When C11H11NO2 [P21/m] is calculated with r2SCAN+rVV10, the b-axis hole mass m_h,b is 1.8 m0, the valence-band hole effective mass at an angle of 3° to c is 10 m0 and the valence-band hole effective mass at an angle of 3° to the reciprocal axis a* is 29 m0.
We ran HSE on the (001) surface plane of VO(AsO4) [Pnma, orthorhombic] (terminated by 2 O (out of VO2) over V (out of VO2), O, As, 4 O, As, O, VO2 and VO2, from the bulk band edges) and found that its conduction band minimum below the vacuum level is 5.3 eV.
We ran HSE on Y on Ca's site next to a vacancy of F in CaF2 [Fm-3m] (remark: the host may rearrange around Y_Ca(-1)) and found that its complex binding energy for n-type limit, E_F = E_c (positive = bound) is -0.04 eV.
We ran r2SCAN+rVV10 shifted to the HSE06 gap on Ba3ScBi3 [Cmce, orthorhombic] and found that its refractive index for 589 nm light polarised parallel to the a-axis is 3.51, its b-axis refractive index at 589 nm is 3.94 and its RI at 589 nm (along c) is 3.56.
We ran r2SCAN+rVV10 on C8H5NO6 [C2/c, monoclinic] and found that its electron DOS effective mass is 15 m0, its conduction band effective density of states N_c at 300 K is 1.4e+21 per cm³, its energy difference between the first and second conduction bands is 0.00 eV, its effective mass of holes is 7.9 m0, its m*_DOS,h is 10 m0 and its effective density of states at the valence band edge at 300 K is 8.3e+20 per cm³.
When PtSnS4 [P2/m, monoclinic] is calculated with r2SCAN+rVV10, the slope of E_g versus pressure is -201 meV/GPa, the calculated derivative of the band gap with respect to ln V is 5.44 eV, the calculated direct-gap volume deformation potential a_V is 2.84 eV and the modulus of hydrostatic compression is 27.0 GPa.
When NbPd2Te3 [P21/m, monoclinic] is calculated with r2SCAN+rVV10, the plasma frequency along the a axis is 1.57 eV, the b-axis plasma frequency is 3.22 eV, the plasma frequency ω_p along c is 1.36 eV and the maximum plasma frequency over all directions is 3.22 eV.
When Cs2RbAg2F7 [I4/mmm, tetragonal] is calculated with r²SCAN, the ΔH_f is -2.2 eV per atom.
When ZrCo5Rh4 [P4/m, tetragonal] is calculated with r²SCAN, the largest site-resolved magnetic moment is 2.16 μ_B, the spontaneous magnetization is 1.06 T, the spin polarization ratio at the Fermi energy (absolute value) is 39 % and the energy advantage of parallel spin alignment over the best alternative arrangement is 42 meV per magnetic atom.
We ran HSE12s+SOC on Pt5Al3 [Cmmm, orthorhombic] and found that its volume is 14 Å3/atom.
When TiSnS2Se2 [Pm, monoclinic] (at 4 GPa) is calculated with r2SCAN+D3(BJ), the wavenumber of the lowest-lying optical phonon at the Brillouin zone centre (negative if imaginary) is 44.58 cm⁻¹.
When Ba3MnHf2O9 [P-3m1] is calculated with r2SCAN+U and HSE06, the centre of the most intense infrared absorption band is 219 cm⁻¹, the integrated IR intensity (strongest peak) is 6627 km/mol, the total infrared intensity is 19445 km/mol and the highest LO frequency of the IR-active modes is 797 cm⁻¹.